Task: estimate the PET-OMAD-S (machine-learned potential) result for Ba2PbBr3I3 (space group P-6, hexagonal).
Answer: volume of the conventional unit cell (Z = 1) 307.0 Å³

Task: estimate the LAK result for Ba3O2Se (space group P-3m1, trigonal).
Answer: volume of the conventional unit cell (Z = 1) 159.0 Å³

Task: estimate the DFT-LDA result for TiSTe (space group P2/m, monoclinic).
Answer: volume of the conventional unit cell (6 atoms) 128.2 Å³ and volume per atom 21.36 Å³

Q: What does DFT (PBEsol) give for Ru4Al3Ge (space group Pmmm, orthorhombic)?
A: The volume of the conventional unit cell (8 atoms) is 105.6 Å³.

Q: What does PBE+D3(BJ) give for InGa3TeSe3 (space group P3m1, trigonal)?
A: The volume of the conventional unit cell is 216.7 Å³ and the number of formula units Z is 1.

Q: What does SCAN+rVV10 give for Pb3S2Se (space group I4/mmm, tetragonal)?
A: The volume of the conventional unit cell is 324.8 Å³ and the number of atoms in the cell is 12.

Task: estimate the PBE0 result for Heusler Ni2NbGa (space group Fm-3m, cubic).
Answer: volume of the conventional unit cell (Z = 4) 208.0 Å³

Q: What does DFT (PBEsol) give for Ta6Nb4O7 (space group P4/mmm, tetragonal)?
A: The volume of the conventional unit cell (17 atoms) is 222.4 Å³.